{"compound": "CuPt-ordered Ga₀.₅Al₀.₅As", "space_group": "No. 160", "system": "temperature: 300", "method": "Boltzmann equation in PET-MAD, on a structure that the potential relaxed and DFT didn't", "off-diagonal share of the lattice thermal conductivity at 300 K in an MLIP-based BTE calculation [%]": 0.19, "four-phonon scattering fraction for heat-carrying phonons at 300 K (BTE, MLIP) [%]": 11.2, "κ-weighted median phonon MFP (MLIP, BTE, 300 K) [nm]": 183.7, "a-axis lattice thermal conductivity at 300 K (BTE, machine-learned potential) [W/(m K)]": 42.47, "lattice thermal conductivity along the b axis at 300 K from the Boltzmann transport equation with a machine-learning potential [W/(m K)]": 42.47, "c-axis lattice thermal conductivity at 300 K from the Boltzmann transport equation with a machine-learned potential [W/(m K)]": 35.25, "lab value": "Ga0.5Al0.5As (alloy, F-43m): thermal conductivity 11 W/(m K) (alloy)"}
{"compound": "Sc3Al5O12", "space_group": "Ia-3d", "system": "temperature: 300", "method": "Boltzmann equation in PET-MAD, on a structure that the potential relaxed and DFT didn't", "off-diagonal share of the lattice thermal conductivity at 300 K in an MLIP-based BTE calculation [%]": 26.16, "four-phonon scattering fraction for heat-carrying phonons at 300 K (BTE, MLIP) [%]": 3.8, "κ-weighted median phonon MFP (MLIP, BTE, 300 K) [nm]": 49.1, "a-axis lattice thermal conductivity at 300 K (BTE, machine-learned potential) [W/(m K)]": 6.15, "lattice thermal conductivity along the b axis at 300 K from the Boltzmann transport equation with a machine-learning potential [W/(m K)]": 6.15, "c-axis lattice thermal conductivity at 300 K from the Boltzmann transport equation with a machine-learned potential [W/(m K)]": 6.15}
{"compound": "Ta₃YO₆", "space_group": "No. 193", "system": "temperature: 300", "method": "Boltzmann equation in PET-MAD, on a structure that the potential relaxed and DFT didn't", "off-diagonal share of the lattice thermal conductivity at 300 K in an MLIP-based BTE calculation [%]": 0.66, "four-phonon scattering fraction for heat-carrying phonons at 300 K (BTE, MLIP) [%]": 5.2, "κ-weighted median phonon MFP (MLIP, BTE, 300 K) [nm]": 80.6, "a-axis lattice thermal conductivity at 300 K (BTE, machine-learned potential) [W/(m K)]": 30.66, "lattice thermal conductivity along the b axis at 300 K from the Boltzmann transport equation with a machine-learning potential [W/(m K)]": 30.66, "c-axis lattice thermal conductivity at 300 K from the Boltzmann transport equation with a machine-learned potential [W/(m K)]": 10.24}
{"compound": "lithium metaborate", "space_group": "No. 26", "system": "temperature: 300, grain: 20", "method": "Boltzmann equation in PET-MAD, on a structure that the potential relaxed and DFT didn't", "off-diagonal share of the lattice thermal conductivity at 300 K in an MLIP-based BTE calculation [%]": 0.43, "four-phonon scattering fraction for heat-carrying phonons at 300 K (BTE, MLIP) [%]": 4.9, "κ-weighted median phonon MFP (MLIP, BTE, 300 K) [nm]": 67.3, "a-axis lattice thermal conductivity at 300 K (BTE, machine-learned potential) [W/(m K)]": 107.62, "lattice thermal conductivity along the b axis at 300 K from the Boltzmann transport equation with a machine-learning potential [W/(m K)]": 21.45, "c-axis lattice thermal conductivity at 300 K from the Boltzmann transport equation with a machine-learned potential [W/(m K)]": 61.28}
{"compound": "CaLiN", "space_group": "No. 29", "system": "temperature: 300", "method": "Boltzmann equation in PET-MAD, on a structure that the potential relaxed and DFT didn't", "off-diagonal share of the lattice thermal conductivity at 300 K in an MLIP-based BTE calculation [%]": 27.51, "four-phonon scattering fraction for heat-carrying phonons at 300 K (BTE, MLIP) [%]": 8.0, "κ-weighted median phonon MFP (MLIP, BTE, 300 K) [nm]": 15.4, "a-axis lattice thermal conductivity at 300 K (BTE, machine-learned potential) [W/(m K)]": 2.70, "lattice thermal conductivity along the b axis at 300 K from the Boltzmann transport equation with a machine-learning potential [W/(m K)]": 3.08, "c-axis lattice thermal conductivity at 300 K from the Boltzmann transport equation with a machine-learned potential [W/(m K)]": 2.17}
{"compound": "GaSiO₃", "space_group": "No. 88", "system": "temperature: 300", "method": "Boltzmann equation in PET-MAD, on a structure that the potential relaxed and DFT didn't", "off-diagonal share of the lattice thermal conductivity at 300 K in an MLIP-based BTE calculation [%]": 68.19, "four-phonon scattering fraction for heat-carrying phonons at 300 K (BTE, MLIP) [%]": 10.8, "κ-weighted median phonon MFP (MLIP, BTE, 300 K) [nm]": 1.1, "a-axis lattice thermal conductivity at 300 K (BTE, machine-learned potential) [W/(m K)]": 0.92, "lattice thermal conductivity along the b axis at 300 K from the Boltzmann transport equation with a machine-learning potential [W/(m K)]": 0.92, "c-axis lattice thermal conductivity at 300 K from the Boltzmann transport equation with a machine-learned potential [W/(m K)]": 0.98}